| compound | symmetry | theory | hole-band spin splitting [meV] | linear spin-splitting coefficient for holes [eV Å] | spin-splitting energy ΔE (CB) [meV] | coefficient α of the linear-in-k spin splitting in the conduction band [eV Å] |
|---|---|---|---|---|---|---|
| C6H9N3S | #2 | r2SCAN+SOC | 0.00 | 0.00 | 0.00 | 0.00 |
| Sr3PbBr6Cl2 | C2/m | r2SCAN+SOC | 0.00 | 0.00 | 0.00 | 0.00 |